formula	symmetry	method	result
RuRh4Pt4	I4/mmm	r²SCAN	imaginary part of the interband dielectric function at 0.5 eV 228; imaginary part of the interband dielectric function at 0.75 eV 133; imaginary part of the interband dielectric function at 1 eV 84; imaginary part of the interband dielectric function at 1.25 eV 56; imaginary part of the interband dielectric function at 1.5 eV 42; imaginary part of the interband dielectric function at 2 eV 30
Ag8Zn4Bi	#139	r²SCAN	imaginary part of the interband dielectric function at 0.5 eV 104; imaginary part of the interband dielectric function at 0.75 eV 64; imaginary part of the interband dielectric function at 1 eV 40; imaginary part of the interband dielectric function at 1.25 eV 26; imaginary part of the interband dielectric function at 1.5 eV 23; imaginary part of the interband dielectric function at 2 eV 28
Ga4Bi3As	#160	r2SCAN+rVV10	imaginary part of the interband dielectric function at 3 eV 13; imaginary part of the interband dielectric function at 5 eV 8.6
ScPd6Ga	Cmmm	r²SCAN	imaginary part of the interband dielectric function at 0.5 eV 49; imaginary part of the interband dielectric function at 0.75 eV 38; imaginary part of the interband dielectric function at 1 eV 32; imaginary part of the interband dielectric function at 1.25 eV 34; imaginary part of the interband dielectric function at 1.5 eV 29; imaginary part of the interband dielectric function at 2 eV 25
Nb6VGa	#200	r²SCAN	imaginary part of the interband dielectric function at 0.5 eV 142; imaginary part of the interband dielectric function at 0.75 eV 95; imaginary part of the interband dielectric function at 1 eV 66; imaginary part of the interband dielectric function at 1.25 eV 51; imaginary part of the interband dielectric function at 1.5 eV 44; imaginary part of the interband dielectric function at 2 eV 27
Tb2Ru3Si5	#72	r²SCAN	imaginary part of the interband dielectric function at 3 eV 13; imaginary part of the interband dielectric function at 5 eV 13
RhPt3	Cmmm	r²SCAN	imaginary part of the interband dielectric function at 0.5 eV 135; imaginary part of the interband dielectric function at 0.75 eV 76; imaginary part of the interband dielectric function at 1 eV 54; imaginary part of the interband dielectric function at 1.25 eV 43; imaginary part of the interband dielectric function at 1.5 eV 36; imaginary part of the interband dielectric function at 2 eV 23
BaIrP	#64	r²SCAN	imaginary part of the interband dielectric function at 3 eV 7.5; imaginary part of the interband dielectric function at 5 eV 7.1
Ca2Pt2Ge3	#63	r²SCAN	imaginary part of the interband dielectric function at 0.5 eV 24; imaginary part of the interband dielectric function at 0.75 eV 18; imaginary part of the interband dielectric function at 1 eV 16; imaginary part of the interband dielectric function at 1.25 eV 16; imaginary part of the interband dielectric function at 1.5 eV 16; imaginary part of the interband dielectric function at 2 eV 16
CaLaPdSi3	#69	r²SCAN	imaginary part of the interband dielectric function at 3 eV 14; imaginary part of the interband dielectric function at 5 eV 8.1
Rh2ZrAl	#123	r²SCAN	imaginary part of the interband dielectric function at 3 eV 13; imaginary part of the interband dielectric function at 5 eV 11
Ca3Zn2Al4	#12	r²SCAN	imaginary part of the interband dielectric function at 3 eV 12; imaginary part of the interband dielectric function at 5 eV 4.1
NbPd14Zn	P4/mmm	r²SCAN	imaginary part of the interband dielectric function at 0.5 eV 89; imaginary part of the interband dielectric function at 0.75 eV 67; imaginary part of the interband dielectric function at 1 eV 54; imaginary part of the interband dielectric function at 1.25 eV 46; imaginary part of the interband dielectric function at 1.5 eV 44; imaginary part of the interband dielectric function at 2 eV 25
SrMgSn	#129	r²SCAN	imaginary part of the interband dielectric function at 0.5 eV 2.6; imaginary part of the interband dielectric function at 0.75 eV 2.8; imaginary part of the interband dielectric function at 1 eV 2.8; imaginary part of the interband dielectric function at 1.25 eV 3.5; imaginary part of the interband dielectric function at 1.5 eV 5.7; imaginary part of the interband dielectric function at 2 eV 21
BaPdZn2	#63	r²SCAN	imaginary part of the interband dielectric function at 3 eV 7.5; imaginary part of the interband dielectric function at 5 eV 3.3
TaV8W3	#156	r²SCAN	imaginary part of the interband dielectric function at 3 eV 21; imaginary part of the interband dielectric function at 5 eV 20
Ti6InSb	Pm-3	r²SCAN	imaginary part of the interband dielectric function at 0.5 eV 46; imaginary part of the interband dielectric function at 0.75 eV 43; imaginary part of the interband dielectric function at 1 eV 34; imaginary part of the interband dielectric function at 1.25 eV 30; imaginary part of the interband dielectric function at 1.5 eV 30; imaginary part of the interband dielectric function at 2 eV 23
NbAu8Al2	#12	r²SCAN	imaginary part of the interband dielectric function at 0.5 eV 103; imaginary part of the interband dielectric function at 0.75 eV 75; imaginary part of the interband dielectric function at 1 eV 48; imaginary part of the interband dielectric function at 1.25 eV 34; imaginary part of the interband dielectric function at 1.5 eV 31; imaginary part of the interband dielectric function at 2 eV 23
Ir4PtGa5	#123	r²SCAN	imaginary part of the interband dielectric function at 3 eV 12; imaginary part of the interband dielectric function at 5 eV 7.3
Zr6RuBi2	#189	r²SCAN	imaginary part of the interband dielectric function at 3 eV 15; imaginary part of the interband dielectric function at 5 eV 11
Ba2Ca2Sb2F	#139	r2SCAN+rVV10	imaginary part of the interband dielectric function at 0.5 eV 1.6; imaginary part of the interband dielectric function at 0.75 eV 0.97; imaginary part of the interband dielectric function at 1 eV 3.4; imaginary part of the interband dielectric function at 1.25 eV 3.6; imaginary part of the interband dielectric function at 1.5 eV 4.8; imaginary part of the interband dielectric function at 2 eV 3.8
Zr7Co2Au2	#44	r²SCAN	imaginary part of the interband dielectric function at 0.5 eV 107; imaginary part of the interband dielectric function at 0.75 eV 57; imaginary part of the interband dielectric function at 1 eV 42; imaginary part of the interband dielectric function at 1.25 eV 37; imaginary part of the interband dielectric function at 1.5 eV 29; imaginary part of the interband dielectric function at 2 eV 19
La8Bi4SbTe3	R-3m	r2SCAN+rVV10	imaginary part of the interband dielectric function at 3 eV 10; imaginary part of the interband dielectric function at 5 eV 11
SrCu3Si	#74	r²SCAN	imaginary part of the interband dielectric function at 3 eV 10; imaginary part of the interband dielectric function at 5 eV 4.8